Calculated properties

Al6NbHf (Cmmm) by DFT-PBEsol => mean bond length at the Nb site for 12-fold coordination 2.849 angstrom
NaNbWO6 (R3) by DFT (r2SCAN) => cell volume per atom 12.8 Å³ per atom
2H-SnS2 (P-3m1), (0001)-plane biaxial strain: -1% by PBE+D3(BJ) => minimum optical phonon frequency ω_min at the Γ point (imaginary modes negative) 205.6 1/cm
Ni2Si (I4/mcm) by DFT (r2SCAN) => mass density 7.25 g/cm^3, energy relative to competing phases 161 meV per atom, cohesion energy 5.03 eV/atom, density of states at the Fermi level 0.28 per eV per atom; vs experiment: Ni2Si (orthorhombic, Pnma): density 7.4 g/cm³ (298 K)